CaLaMg4Cu4 (space group #2) (lattice parameters set to CaScMg4Cu4 values) was studied in HSE12s, where its computed E_gap equals 0.00 eV.